SrPb4Se2S3 in Immm / DFT-PBEsol / cell volume V: 541.3 Å³ / number of atoms in the cell: 20